* B2 CsCl: RPBE elastic stiffness constant C<sub>33</sub> 26.4 GPa, elastic stiffness constant C<sub>44</sub> 1.3 GPa, elastic stiffness constant C<sub>66</sub> 1.3 GPa [expt.: C44 = 8.04 GPa (CsCl type, single crystal, 298 K)]
* NaCdCl3 [R-3]: DFT-PBEsol elastic stiffness constant C<sub>33</sub> 36.20 GPa, elastic stiffness constant C<sub>44</sub> 9.91 GPa, Poisson's ratio from the Hill-averaged bulk and shear moduli 0.351, isotropic aggregate V<sub>P</sub> 3.584 km s⁻¹, S-wave velocity of the polycrystalline material 1.718 km s⁻¹, Debye temperature Θ<sub>D</sub> from the average sound velocity 198.2 K
* trigonal SrLaAg<sub>2</sub>Si<sub>2</sub> (strontium lanthanum silver silicide) [P-3m1, No. 164]: DFT-PBEsol elastic stiffness constant C<sub>33</sub> 71.40 GPa, elastic stiffness constant C<sub>44</sub> 36.18 GPa, Poisson's ratio from the Hill-averaged bulk and shear moduli 0.294, isotropic aggregate V<sub>P</sub> 4.327 km s⁻¹, S-wave velocity of the polycrystalline material 2.335 km s⁻¹, Debye temperature Θ<sub>D</sub> from the average sound velocity 270.9 K
* half-Heusler TiCoSb [F-43m, No. 216]: rev-vdW-DF2 elastic stiffness constant C<sub>33</sub> 268 GPa, elastic stiffness constant C<sub>44</sub> 68.5 GPa, elastic stiffness constant C<sub>66</sub> 68.5 GPa
* hcp Pd [P6<sub>3</sub>/mmc, No. 194]: DFT (LDA) elastic stiffness constant C<sub>33</sub> 328.7 GPa, elastic stiffness constant C<sub>44</sub> 33.57 GPa, Poisson's ratio from the Hill-averaged bulk and shear moduli 0.403, isotropic aggregate V<sub>P</sub> 4.804 km s⁻¹, S-wave velocity of the polycrystalline material 1.933 km s⁻¹, Debye temperature Θ<sub>D</sub> from the average sound velocity 268.8 K [expt.: Pd (Fm-3m): Poisson's ratio = 0.372, longitudinal speed of sound = 4.68 km/s, Debye temperature = 273 K (bulk value); Pd (cubic, Fm-3m): transverse speed of sound = 2.005 km/s (0 K)]
* hexagonal LaPdSi (lanthanum palladium silicide) [P6<sub>3</sub>/mmc, No. 194]: N12 elastic stiffness constant C<sub>33</sub> 117.5 GPa, elastic stiffness constant C<sub>44</sub> 39.37 GPa, Poisson's ratio from the Hill-averaged bulk and shear moduli 0.342, isotropic aggregate V<sub>P</sub> 4.622 km s⁻¹, S-wave velocity of the polycrystalline material 2.265 km s⁻¹, Debye temperature Θ<sub>D</sub> from the average sound velocity 272.6 K
* rhombohedral Ba<sub>3</sub>ZnS<sub>4</sub> (barium zinc sulfide) [R-3c, No. 167]: DFT-PBEsol elastic stiffness constant C<sub>33</sub> 76.41 GPa, elastic stiffness constant C<sub>44</sub> 19.06 GPa, Poisson's ratio from the Hill-averaged bulk and shear moduli 0.272, isotropic aggregate V<sub>P</sub> 4.162 km s⁻¹, S-wave velocity of the polycrystalline material 2.329 km s⁻¹, Debye temperature Θ<sub>D</sub> from the average sound velocity 254.2 K
* rock-salt CsH [Fm-3m, No. 225]: revTPSS elastic stiffness constant C<sub>33</sub> 23.0 GPa, elastic stiffness constant C<sub>44</sub> 5.4 GPa, elastic stiffness constant C<sub>66</sub> 5.4 GPa